DFT (r2SCAN) gives PdPt2Ag12Au21 (space group Pmmm, no. 47) a magnetic moment per formula unit of 0.00 μB.
r2SCAN+SOC gives PuFe2Si2 (space group I4/mmm, no. 139) (remark: not the ground state) a magnetic moment per formula unit of 1.12 μB.
rev-vdW-DF2 predicts that Nb3Te2 (space group I4/mmm, no. 139) has a magnetic moment per formula unit of 0.00 μB.
DFT (r2SCAN) predicts that CsKHfCl6 (space group P-43m) has a magnetic moment per formula unit of 0.00 μB.
DFT (r2SCAN) gives Sc3TeSe3 (space group I4132, no. 214) a magnetic moment per formula unit of 0.00 μB.
DFT (r2SCAN) gives HfZr2V2MnGe3 (space group Pmmn, no. 59) a magnetic moment per formula unit of 0.00 μB.
DFT (r2SCAN) predicts that FeSc8V7O32 (space group P1, no. 1) (remark: the magnetic order is undecided) has a magnetic moment per formula unit of 3.00 μB.
DFT (r2SCAN) gives Ti4C2N (space group Cmmm, no. 65) a magnetic moment per formula unit of 0.00 μB.
DFT (r2SCAN) gives FePt2Ge (space group Fm-3m) (remark: another spin order may be lower) a magnetic moment per formula unit of 3.47 μB.
optB88-vdW gives spinel HgCr2Se4 a magnetic moment per formula unit of 6.00 μB.
DFT (r2SCAN) gives Sr3Si4 (space group C2/c) a magnetic moment per formula unit of 0.00 μB.
DFT (r2SCAN) predicts that LiMoP (space group Pmmn, no. 59) has a magnetic moment per formula unit of 0.00 μB.
DFT (r2SCAN) predicts that TiMnSn4 (space group P6222, no. 180) has a magnetic moment per formula unit of 3.02 μB.
DFT (PBEsol) predicts that PtMnTe4 (space group P2/m, no. 10) (remark: not the ground state) has a magnetic moment per formula unit of 3.21 μB.
AM05+U predicts that MgNiO2 (space group P-6m2, no. 187) (remark: another spin order may be lower) has a magnetic moment per formula unit of 2.0 μB.
DFT (r2SCAN) predicts that HfNb2S (space group P4/nmm, no. 129) has a magnetic moment per formula unit of 0.00 μB.
DFT (r2SCAN) gives CoPbF6 (space group R-3) (remark: other calculations of this phase find no net moment) a magnetic moment per formula unit of 3.03 μB.
r2SCAN+rVV10 predicts that Ni3GeS5 (space group P21) has a magnetic moment per formula unit of 0.00 μB.
r2SCAN+rVV10 gives Hf2CO2 (space group P-3m1, no. 164) a magnetic moment per formula unit of 0.00 μB.
r2SCAN+U predicts that gillespite (BaFeSi4O10) (remark: the magnetic order is undecided) has a magnetic moment per formula unit of 4.0 μB.
optPBE-vdW predicts that Sc4IrCo (space group P4/mmm, no. 123) (remark: another spin order may be lower) has a magnetic moment per formula unit of 0.73 μB.
DFT (r2SCAN) predicts that Mg6VH16 (space group Fm-3m, no. 225) has a magnetic moment per formula unit of 0.00 μB.
DFT (r2SCAN) predicts that Ti3C (space group Immm, no. 71) has a magnetic moment per formula unit of 0.00 μB.
hybrid DFT (HSE06) gives Ag2W2O7 (space group Cmc21, no. 36) a magnetic moment per formula unit of 0.00 μB.